crystal & space group & system & theory & remark & result \\
\hline
YMo2Ge2C & P4/mmm & - & DFT-r2SCAN & - & NN Mo–C separation 2.11 Å; NN Ge–Ge separation 2.39 Å; NN Y–C separation 2.74 Å \\
orthorhombic As$_{2}$O$_{5}$ & - & $\mathrm{Li_{i}}$ & DFT-HSE06 & further charges may be stable & E(+/0) - E$_{VBM}$ 3.70 eV; E$_{CBM}$ - E(+/0) 0.07 eV \\
Pb$_{3}$PdPt$_{2}$LaCa$_{2}$ & #38 & - & optPBE-vdW & - & ΔH$_{f}$ -0.77 eV per atom \\
ordered RuNiCuAl$_{0.5}$Ga$_{0.5}$ & #99 & - & DFT-HSE06 & - & computed energy gap 0.00 eV \\
InCa$_{3}$As$_{2}$N & #71 & - & DFT-r2SCAN & - & per-atom electron population of the occupied In(5s) states 1.0; occupied In 5s band center relative to the Fermi level -6.26 eV; per-atom electron population of the occupied In(5p) states 1.5; occupied In 5p band center relative to the Fermi level -3.92 eV; per-atom electron population of the occupied As(4s) states 1.7; occupied As 4s band center relative to the Fermi level -9.90 eV \\
Au(111) deposited on NiSi$_{2}$(111) & - & - & r²SCAN+rVV10 & - & reversible work per unit area to separate the interface into two free surfaces 2.27 J m-2; work of adhesion (capped at twice the metal surface energy) 2.27 J m-2; Young's contact angle 31 degrees; film–substrate separation 2.06 Å \\
Al$_{2}$IrSr$_{2}$ & #12 & in the Sr$_{2}$IrGa$_{2}$ lattice & DFT-HSE06 & - & density of electronic states g(E) within roughly 0.2 eV on either side of the Fermi level 0.510 states/eV per atom \\
Ba3SiO5 & I4/mcm & O vacancy, site 4c at 0 0 0 & r²SCAN with HSE06 band edges & further charges may be stable & E(2+/+) - E$_{VBM}$ 2.52 eV; E$_{CBM}$ - E(2+/+) 2.50 eV; E(+/0) - E$_{VBM}$ 3.98 eV; E$_{CBM}$ - E(+/0) 1.04 eV \\
CuBa$_{5}$As$_{3}$ & #193 & - & vdW-DF-cx & - & ΔH$_{f}$ -0.92 eV per atom \\
GaZn$_{2}$Ca$_{3}$ & #164 & - & DFT-r2SCAN & - & volume 24.3 A^3/atom \\
Nb2Mo3N5 & P-6m2 & - & PET-MAD-S 1.6 (machine-learned potential) & without LO-TO splitting & highest-frequency Γ mode without LO–TO splitting 716 cm^-1 \\
AuRb$_{2}$H$_{5}$ & #107 & - & PBEsol+D3(BJ) & - & minimum optical phonon frequency ω$_{min}$ at the Γ point (imaginary modes negative) 67.63 cm^-1 \\
ordered W$_{0.5}$Mo$_{0.5}$Se$_{0.5}$Te$_{1.5}$ & #25 & $\mathrm{Br_{Te}}$ (site 1 of 3), sublattice concentration 1/12 & DFT-r2SCAN & - & computed largest gap near E$_{F}$ 0.466 eV; computed energy gap between occupied and unoccupied states 0.000 eV \\
Ga3AlP3Sb & Amm2 & - & DFT-r2SCAN & without LO-TO splitting & highest-frequency Γ mode without LO–TO splitting 447 cm^-1 \\
Rb$_{5}$PTe & #123 & - & r²SCAN+rVV10 shifted to the HSE06 gap & - & computed blueshift of the absorption onset from the bandgap 0.30 eV; direct absorption onset at α = 10 μm⁻¹ 2.30 eV; absorption coefficient at 589 nm from direct transitions 7.2 per μm; limiting efficiency of a 0.5-micrometre-thick solar cell based on the direct absorption spectrum 18.1 % \\
ZrCu$_{3}$LiTe$_{4}$ & #215 & sheared by +3.6% between the [001] and [110] axes & AM05 & - & strain energy 1.505 meV per atom; shear stress 0.554 GPa \\